Formula & Space group & Case & Functional & Remark & Result \\
\hline
trigonal Cr₂Al(101̄0) surface & P3̄m1, no. 164 & t_film = 7.0 Å & r²SCAN & - & electronic density of states near the Fermi level (within about 0.2 eV) 0.960 states/eV per atom \\
cubic SrNbO₃ & - & (001) in-plane biaxial strain of +1% & r²SCAN & - & electronic density of states near the Fermi level (within about 0.2 eV) 0.249 states/eV per atom; energy difference ΔE with respect to the unstrained lattice 2.757 meV per atom; average of the two in-plane principal stresses (tension taken as positive) 3.661 GPa \\
fluorite-type PtSn₂(311) surface & - & t_film = 5.8 Å & HSE06 & - & electronic density of states near the Fermi level (within about 0.2 eV) 0.356 states/eV per atom \\
monoclinic Ta₅S₈ & C2/m, no. 12 & two-dimensional crystal, 2 monolayers & rev-vdW-DF2 & doubtful & electronic density of states near the Fermi level (within about 0.2 eV) 0.301 states/eV per atom \\
rhombohedral BaCoZnAl & R3m, no. 160 & - & TPSS & - & electronic density of states near the Fermi level (within about 0.2 eV) 0.791 states/eV per atom; avg. Fermi velocity vF 3.197 10⁵ m/s \\
tetragonal Hf₂Zn₂Ga(100) surface & P4/mbm, no. 127 & t_film = 6.4 Å & GGA-PBEsol & - & electronic density of states near the Fermi level (within about 0.2 eV) 0.657 states/eV per atom \\
tetragonal MgY₂ScC & P4/mmm, no. 123 & - & WC & - & electronic density of states near the Fermi level (within about 0.2 eV) 1.030 states/eV per atom \\
L10 AuCu & P4/mmm, no. 123 & ε_[001] = -0.8%, uniaxial & N12 & - & electronic density of states near the Fermi level (within about 0.2 eV) 0.285 states/eV per atom \\
tetragonal Ru₄CoAu₄ & I4/mmm, no. 139 & (100) in-plane biaxial strain of -3.6% & HSE06 & - & electronic density of states near the Fermi level (within about 0.2 eV) 0.483 states/eV per atom; spin polarization near the Fermi level 5.54 %; maximum local spin moment 2.517 μ_B \\
cubic HfCu₄Zn & F4̄3m, no. 216 & ε_[110] = -1.5%, uniaxial & SCAN & - & electronic density of states near the Fermi level (within about 0.2 eV) 0.168 states/eV per atom \\
Ta4NbW5 & P4/mmm & - & HSE06 & - & electronic density of states near the Fermi level (within about 0.2 eV) 0.619 states/eV per atom \\
hexagonal WMoCrC₃ & P6̄, no. 174 & - & vdW-DF3-opt2 & - & electronic density of states near the Fermi level (within about 0.2 eV) 0.238 states/eV per atom \\